Calculated properties

At the SevenNet-0 (machine-learned potential) level, orthorhombic BeZnGe₂N₄ in Ama2, #40 shows a cell volume V (32 atoms) of 337.8 Å³. At the DFT-r2SCAN level, orthorhombic Y₆AsPSb₄ in Cmmm, #65 shows a volume of the conventional unit cell of 669.2 Å³ and a number of atoms in the cell of 24. At the DFT-PBE level, monoclinic Sc₆AlInN₈ in Pm, #6 shows a conventional cell volume of 181.9 Å³, a number of formula units Z of 1 and a volume per atom of 11.37 Å³. At the PBE+D3 level, elpasolite (K₂NaAlF₆) shows a volume of the conventional unit cell (40 atoms) of 556.5 Å³. According to PET-OMat-S (machine-learned potential), tetragonal CrIr₅ in P4/mmm, #123 has a unit-cell volume of 84.46 Å³ and a number of atoms in the cell of 6. According to revPBE, ZnSe has a unit-cell volume (Z = 4) of 193.8 Å³. According to PBE+D3(BJ), tetragonal Ti₂GeO₂ in I-4m2, #119 has a unit-cell volume of 160.8 Å³ and a number of formula units Z of 2. At the EAM (force field) level, AgCuAl3 in I4mm shows a unit cell volume (Z = 2) of 158.5 Å³ and a volume per atom of 15.85 Å³. According to r2SCAN+rVV10, SrPtZn in Pnma has a cell volume (12 atoms) of 256.7 Å³. At the r2SCAN+D3(BJ) level, hexagonal ZrSe₂ in P6₃/mmc, #194 shows a unit cell volume (6 atoms) of 153.6 Å³. According to PBEsol0, cubic MnSTe in F-43m, #216 has a conventional cell volume of 862.4 Å³ and a number of formula units Z of 16. At the r2SCAN+rVV10 level, As2Te3 in P21/c shows a conventional cell volume of 617.0 Å³ and a number of atoms in the cell of 20.